Computed values

According to DFT-r2SCAN, LaYPd2Ga2 in P-3m1 has a ρλ figure of merit along the worst transport axis of 13.0 ×10⁻¹⁶ Ω m².

According to DFT-r2SCAN, Ca2OSnSr in P4/mmm has a V_zz(Sr) of -5.57 ×10²¹ V/m², a (V_xx − V_yy)/V_zz at the Sr site of 0.00, a Sr quadrupolar coupling magnitude of 41.1 MHz, a highest nuclear quadrupole resonance frequency of strontium of 6.84 MHz, a V_zz(Ca) of -3.18 ×10²¹ V/m² and a (V_xx − V_yy)/V_zz at the Ca site of 0.02.

According to r2SCAN with spin–orbit coupling, IrSF in P3m1 (remark: The undoped crystal's own electrons and holes change the coefficient by 10 μV/K or more up to 10¹⁸ per cm³ at 900 K, and the second set's often at heavier doping and lower temperature too. Those values hang on the gap, and on giving electrons and holes the same relaxation time. r2SCAN usually makes a gap too narrow. HSE06 gives these bands a gap of 1.90 eV) has an intrinsic Seebeck coefficient along the a axis at 600 K of -172 uV/K, an intrinsic Seebeck coefficient along the a axis at 900 K of -102 uV/K, a thermopower S (undoped, c direction, 600 K) of 351 uV/K and a thermopower S (undoped, c direction, 900 K) of 181 uV/K.

According to DFT-PBEsol, 2H delafossite AlAuO2 has a V/N of 11.1 Å³/atom.

At the DFT-r2SCAN level, Se_Ge or Se_Si at the Si0.5Ge0.5/Si(111) interface (2D concentration of 1.95×10¹⁴ atoms per cm²) (remark: the alloy is an ordered stand-in) shows an energy change on moving the impurity from bulk silicon to the interface of 0.01 eV, a dopant energy at the interface relative to that in bulk Si0.5Ge0.5 of -0.02 eV and an E(impurity in Si0.5Ge0.5) − E(impurity in Si) of 0.03 eV.

At the DFT-HSE06 level, Br5ClCs6 in C2/m shows a theoretical E_gap of 5.61 eV.

At the r2SCAN+rVV10 level, CmHCl2 in R3m (300 K) shows a median MFP of heat-carrying phonons of 48 nm, a median speed of heat-carrying phonons of 2.4 km s⁻¹ and a κ-weighted median phonon relaxation time of 15 ps.

At the r2SCAN+rVV10 level, C13H10Cl2O3 in P-1 shows an effective mass of electrons of 6.80 mₑ.

At the DFT-r2SCAN level, Er2CO in R-3m (remark: 4f moments left out) shows a magnetic moment of 0.00 μ_B/atom.

At the DFT-HSE06 level, LaGeN2 in C2/c shows a theoretical minimum direct energy gap of 2.15 eV and a bandgap calculated with spin–orbit coupling (SOC) of 2.15 eV.

At the r2SCAN+U level, GdMnO3 in Pnma shows a V_zz(Gd) of -11.9 ×10²¹ V/m², a (V_xx − V_yy)/V_zz at the Gd site of 0.28, a Gd quadrupolar coupling magnitude of 366 MHz, a highest nuclear quadrupole resonance frequency of gadolinium of 185 MHz, a V_zz(Mn) of -0.88 ×10²¹ V/m² and a (V_xx − V_yy)/V_zz at the Mn site of 0.45.

According to DFT-HSE06, V_O in N2O3Ti3 in Cmcm (crystallographic site 8f, atomic coordinates (0, 0.04, 0.12)) (remark: further charges may be stable) has a trap level E_t − E_v (2+/+) of 2.69 eV, a trap depth E_c − E_t (2+/+) of 0.04 eV, a trap level E_t − E_v (+/0) of 2.72 eV and a trap depth E_c − E_t (+/0) of 0.01 eV.

At the Meep, on r2SCAN with the gap of HSE06 level, BrTbTe in Pmmn shows a wire-grid extinction ratio (ER) at λ = 193 nm of 36.0 dB and a WGP transmittance at 193 nm of 27 %.

According to DD-RSH-CAM, V_O in La3O6Y in R-3 (crystallographic site 18f, atomic coordinates (0.03, 0.21, 0.41)) (remark: further charges may be stable) has a trap level E_t − E_v (2+/+) of 3.83 eV, a trap depth E_c − E_t (2+/+) of 2.87 eV, a trap level E_t − E_v (+/0) of 5.04 eV and a trap depth E_c − E_t (+/0) of 1.66 eV.

At the DFT-r2SCAN level, Hf2MgRh4Zr in R-3m shows a V_zz(Mg) of 0.16 ×10²¹ V/m², a (V_xx − V_yy)/V_zz at the Mg site of 0.00, a Mg quadrupolar coupling magnitude of 0.761 MHz, a highest nuclear quadrupole resonance frequency of magnesium of 0.228 MHz, a V_zz(Hf) of 0.83 ×10²¹ V/m² and a (V_xx − V_yy)/V_zz at the Hf site of 0.00.

At the DFT-r2SCAN level, the (110) surface of Sr8Rh5 in Pm-3m (ending in Sr4Rh3 over Sr4Rh2 and, on the other side, ending in Sr4Rh2 over Sr4Rh3) shows a surface energy γ̄ (mean of top and bottom surfaces) of 0.68 J/m^2 and a mean direction-averaged surface stress (tensile positive) of 0.7 N/m.

According to DFT-r2SCAN, Ca2IrO4 in Pbca has a density of states effective mass for electrons of 15 mₑ, an effective density of states in the conduction band at room temperature of 1.5e+21 per cm³, an energy distance to the next-lowest conduction band with the same spin orientation of 0.00 eV, a hole effective mass m_h* of 1.8 mₑ, a density-of-states mass m_d* for holes of 5.7 mₑ and a N_V (300 K) of 3.4e+20 per cm³.

At the DFT-r2SCAN level, Ga2MgS4 in I-4 shows an energy above the hull (EAH) of 6 meV atom⁻¹, an atomization energy per atom of 3.82 eV/atom and a mass density of 3.12 g/cm3.

According to r2SCAN+U, CoFe3O24P6V2 in P1 has a rigidity modulus of 41.0 GPa, a Young's modulus of 113 GPa, a Poisson's coefficient ν of 0.38, a mass density of 3.51 g/cm3, a bulk modulus of 154 GPa and a universal elastic anisotropy index of 1.8.

At the RPBE level, the HN8Zr10(11-2) surface in P-1 shows an adsorption energy of atomic hydrogen at the GGA-RPBE level of -0.51 eV, a DFT-RPBE OH adsorption energy of -1.263 eV and a difference in adsorption energy (H minus OH) calculated with the RPBE functional of 0.75 eV.

According to DFT-r2SCAN, CuTa2O6 in P-1 (at 600 K) has a third-order force as a percentage of the second-order force for classical thermal displacements of 20, a 100 × τ_4ph⁻¹/τ_total⁻¹ for heat-carrying modes of 11 and a coherence contribution to lattice thermal conductivity in percent of 9.

According to DFT-r2SCAN, C2Fe2La in Fddd has a V_zz(C) of 1.43 ×10²¹ V/m² and a (V_xx − V_yy)/V_zz at the C site of 0.39.

At the r2SCAN+rVV10 level, C16H17N in P21 shows a splitting of the top two valence bands of 0.00 eV.

At the DFT-r2SCAN level, In2MgPd4Sc in R-3m shows a real relative permittivity (n² − k²) at 633 nm of -3.1 and an Im(ε) at 633 nm of 12.

According to DFT-r2SCAN, CuInMg2S4 in I-42m has a 11 component of the elastic stiffness tensor in Voigt notation of 82.6 GPa, a 12 component of the elastic stiffness tensor in Voigt notation of 57.8 GPa, a 13 component of the elastic stiffness tensor in Voigt notation of 56.3 GPa, a 33 component of the elastic stiffness tensor in Voigt notation of 83.7 GPa, a 44 component of the elastic stiffness tensor in Voigt notation of 33.5 GPa and a 66 component of the elastic stiffness tensor in Voigt notation of 35.0 GPa.

At the r2SCAN+rVV10 level, Cl6PbRb2 in Fm-3m shows an average on-site force constant of Rb of 17 N/m, an average on-site force constant of Pb of 232 N/m and an average on-site force constant of Cl of 62 N/m.

At the DFT-r2SCAN level, YNiSi3 in I4mm shows a CIELAB lightness L* of 80, an a* of 1, a colour coordinate b* of -1 and a chroma C* of 1.

According to r2SCAN+rVV10, AgGaSe2 in P-4m2 (300 K) has an ω at 50% κ_ph accumulation of 58 cm-1 and an ω at 90% κ_ph accumulation of 133 cm-1.

According to DFT-r2SCAN, Al3Au7Ca2 in P2/m has a plasma frequency ω_p of 5.52 eV, a r.m.s. Fermi speed of 7.91 ×10⁵ m/s, a ρλ of 13.8 ×10⁻¹⁶ Ω m², a lowest free-carrier plasma energy of 4.76 eV, a largest principal plasma frequency of 6.36 eV and a product of bulk resistivity and mean free path (ρ_0λ) along the optimal axis of 11.2 ×10⁻¹⁶ Ω m².

According to DFT-r2SCAN, AlSc3 in Immm has a V/N of 22.1 Å³/atom.

At the r2SCAN+U level, AgMn2O6Pa in R3 shows an ab-plane hole mass of 0.80 mₑ and an effective mass of holes in the c direction of 1.1 mₑ.

According to DFT-r2SCAN, SrLa3Rh4O12 in Pm has a 44 component of the elastic stiffness tensor in Voigt notation of 68.6 GPa, a 55 component of the elastic stiffness tensor in Voigt notation of 83.7 GPa, a 66 component of the elastic stiffness tensor in Voigt notation of 51.4 GPa, a 15 component of the elastic stiffness tensor in Voigt notation of 1.0 GPa, a 25 component of the elastic stiffness tensor in Voigt notation of -9.4 GPa and a 35 component of the elastic stiffness tensor in Voigt notation of 3.8 GPa.